According to optB88-vdW, a 2D sheet of monoclinic PtPdTe2Se2 (Pm, no. 6) (layer count 2) has a cleavage energy Ecl of 0.66 J m⁻².
At the PBE+D3(BJ) level, a 2D sheet of monoclinic ordered SnS1.5Se0.5 (Pm, no. 6) (layer count 2) shows a cleavage energy Ecl of 0.34 J m⁻².
According to PBE+D3(BJ), a 2D sheet of trigonal MoSeTe (P-3m1, no. 164) (1 monolayer) has a cleavage energy Ecl of 0.58 J m⁻².
According to PBE+D3(BJ), a 2D sheet of monoclinic BiSbTe3 (P2_1/m, no. 11) (layer count 2) has a cleavage energy Ecl of 0.46 J m⁻².
According to DFT-LDA, a 2D sheet of orthorhombic SnO (Pmn2_1, no. 31) (1 monolayer) (remark: doubtful: it relaxed to a cell whose proportions differ from the given one's by over 8%) has a cleavage energy Ecl of 0.32 J m⁻².
At the DFT-LDA level, a 2D sheet of trigonal VS2 (P-3m1, no. 164) (layer count 4) shows a cleavage energy Ecl of 0.31 J m⁻².
At the PET-OMat-S+D3(BJ) (machine-learned potential) level, a sheet of 2H-SnS2 (P-3m1) (1 layer) shows a cleavage energy Ecl of 0.31 J m⁻².
At the PBE+D3(BJ) level, a 2D sheet of beta-ZrNI (layer count 2) shows a cleavage energy Ecl of 0.35 J m⁻².
According to PBE+D3(BJ), a 2D sheet of rhombohedral TiBr3 (R-3, no. 148) (layer count 2) has a cleavage energy Ecl of 0.27 J m⁻².
According to PBE+D3(BJ), a sheet of TaS2 (R-3m) (1 layer) has a cleavage energy Ecl of 0.57 J m⁻².
According to SevenNet-0+D3(BJ) (machine-learned potential), a 2D sheet of rhombohedral PbSiAs2 (R3m, no. 160) (layer count 2) has a cleavage energy Ecl of 0.37 J m⁻².
At the PBE+D3(BJ) level, a 2D sheet of monoclinic Bi3SbTe6 (Pm, no. 6) (1 monolayer) (remark: doubtful) shows a cleavage energy Ecl of 0.41 J m⁻².
At the PBE+D3(BJ) level, a 2D sheet of orthorhombic GaSBr (Pmmn, no. 59) (layer count 2) shows a cleavage energy Ecl of 0.26 J m⁻².
According to MACE-MPA-0+D3(BJ) (machine-learned potential), a 2D sheet of tetragonal Si2CO2 (I-4m2, no. 119) (layer count 3) has a cleavage energy Ecl of 0.37 J m⁻².
According to PBE+D3(BJ), a 2D sheet of rhombohedral MoSTe (R3m, no. 160) (1 monolayer) has a cleavage energy Ecl of 0.69 J m⁻².
At the PBE+D3(BJ) level, a sheet of LaZrBr2 (R3m) (2 layers) shows a cleavage energy Ecl of 0.34 J m⁻².
According to PET-MAD-S 1.6+D3(BJ) (machine-learned potential), a 2D sheet of orthorhombic ordered W0.5Mo0.5Se2 (Pmmn, no. 59) (1 monolayer) has a cleavage energy Ecl of 0.44 J m⁻².
According to PBE+D3(BJ), a 2D sheet of trigonal MoSeS (P-3m1, no. 164) (layer count 2) has a cleavage energy Ecl of 0.53 J m⁻².
According to PET-OMat-S+D3(BJ) (machine-learned potential), a 2D sheet of rhombohedral BiSbSeTe2 (R3m, no. 160) (1 monolayer) has a cleavage energy Ecl of 0.39 J m⁻².
According to PBE+D3(BJ), a sheet of WMo3S8 (Cm) (1 layer) has a cleavage energy Ecl of 0.53 J m⁻².
At the PBE+D3(BJ) level, a sheet of NbMoReS6 (Cm) (3 layers) shows a cleavage energy Ecl of 0.56 J m⁻².
According to PBE+D3(BJ), a 2D sheet of monoclinic ZrSn3S8 (P2/m, no. 10) (layer count 2) has a cleavage energy Ecl of 0.35 J m⁻².
According to DFT-LDA, a 2D sheet of beta-ZrNCl (layer count 2) has a cleavage energy Ecl of 0.16 J m⁻².
According to optB88-vdW, a 2D sheet of monoclinic ordered MoS0.5Se1.5 (Cm, no. 8) (layer count 2) has a cleavage energy Ecl of 0.46 J m⁻².
At the rev-vdW-DF2 level, a 2D sheet of CdI2-type FeCl2 (1 monolayer) shows a cleavage energy Ecl of 0.24 J m⁻².
According to PBE+D3(BJ), a 2D sheet of monoclinic ordered Sn0.5Ge0.5Se2 (C2/m, no. 12) (1 monolayer) has a cleavage energy Ecl of 0.37 J m⁻².
At the rev-vdW-DF2 level, a sheet of FeOCl (Pmmn) (1 layer) (remark: not the ground state) shows a cleavage energy Ecl of 0.23 J m⁻².
According to PBEsol+D3(BJ), a 2D sheet of trigonal ordered GaSe0.5S0.5 (P3m1, no. 156) (layer count 3) has a cleavage energy Ecl of 0.47 J m⁻².
At the PBE+D3(BJ) level, a sheet of SnCuO2 (P4mm) (2 layers) shows a cleavage energy Ecl of 0.39 J m⁻².
At the PBE+D3(BJ) level, a sheet of Zr2SSe2Te (Pm) (1 layer) shows a cleavage energy Ecl of 0.43 J m⁻².
According to PBE+D3(BJ), a sheet of HfPtS4 (P2/m) (1 layer) (remark: doubtful: the cell's symmetry or starting geometry may have kept it from a lower structure) has a cleavage energy Ecl of 0.44 J m⁻².
At the PET-OMAD-S+D3(BJ) (machine-learned potential) level, a 2D sheet of monoclinic SnSSe (P2/m, no. 10) (layer count 5) shows a cleavage energy Ecl of 0.58 J m⁻².